According to HSE, the (0001) surface of CaCu2S2 [P-3m1] (ending in Cu over S, from the bulk band edges) has a surface electron affinity of 2.82 eV.
At the HISS level, the (010) surface of Ca2CdAsBi [Cmc21] (8.1 Å film) shows a surface electron affinity of 2.14 eV.
At the HSE level, the (110) surface of Ga2GeS [I-42d] (4.0 Å film) shows a surface electron affinity of 3.42 eV.
According to r²SCAN, the (100) SrCl₄ surface [P1̄] (film 5.1 angstroms in thickness) has a surface electron affinity of 4.93 eV.
At the HSE level, the (110) BaNiO₂ surface [Cmcm] (Ba-terminated, with O beneath, from the bulk band edges) shows a surface electron affinity of 0.24 eV.
According to r²SCAN, the (110) YBiO₄ surface [C2/c] (O-terminated, with Y beneath, from the bulk band edges) has a surface electron affinity of 4.57 eV.
According to HSE, the (103) surface of AgCuHgGeS4 [I-4] (ending in Ag over S, from the bulk band edges) has a surface electron affinity of 5.01 eV.
According to HSE, the (010) AgCuGeSe₃ surface [Cc] (film 12.1 angstroms in thickness) has a surface electron affinity of 4.61 eV.
According to r²SCAN, the (100) LiSrN surface [P4₂/mmc] (terminated by half a plane of Li₂N, with Sr₂N beneath, from the bulk band edges) has a surface electron affinity of 2.11 eV.
At the HSE level, the (110) pyrite-type OsS₂ surface (S-terminated, with Os₂S₂ beneath, from the bulk band edges) shows a surface electron affinity of 5.07 eV.
According to HSE, the (101̄0) Er₂O₂Se surface [P3̄m1] (terminated by half a plane of Se, with ErO beneath, from the bulk band edges) (remark: 4f levels left out) has a surface electron affinity of 3.00 eV.
According to r²SCAN, the (100) face of jeppeite (K₂Ti₆O₁₃) [C2/m] (terminated by half a plane of O, with K beneath, from the bulk band edges) has a surface electron affinity of 2.89 eV.
According to HSE, the (001) Ti₃Sn₅S₁₂ surface [Pm] (S-terminated, with Sn and S beneath, from the bulk band edges) has a surface electron affinity of 4.39 eV.
At the HSE level, a (010) film of Li2TlCl3 (about 8 Å thick (on the ordered crystal's own axes), with Rb for the outermost Tl) shows an electron affinity of 1.35 eV.
According to TASK, an ultrathin sheet of PbZnTe₂ [P3m1] (2-layer stack) (remark: doubtful) has a surface electron affinity of 3.70 eV.
At the r²SCAN level, the (310) YBO₃ surface [Cmcm] (terminated by 2 B, with 2 O beneath, from the bulk band edges) shows a surface electron affinity of 1.04 eV.